AgCrIO6 (space group P-31c); r2SCAN; free-carrier plasma frequency: 0.71 eV; rms band velocity at the Fermi level: 1.06 ×10⁵ m/s; product of resistivity and mean free path: 110 ×10⁻¹⁶ Ω m²; lowest plasma frequency ωp: 0.68 eV; largest principal plasma frequency: 0.77 eV; best-axis ρλ: 97.7 ×10⁻¹⁶ Ω m²
WNi2Cu (space group P4/mmm); r2SCAN; Cu-site Vzz: 1.80 ×10²¹ V/m²; η of the EFG at Cu: 0.00; size of the Cu NMR quadrupolar coupling CQ: 9.58 MHz; max. NQR freq. (Cu): 4.79 MHz
Cu3Mn2F12·12H2O (space group P-1); r²SCAN+U; computed band-gap energy: 1.9 eV
BaCa2H5F (space group P-62m); HSE06; computed band-gap energy: 4.2 eV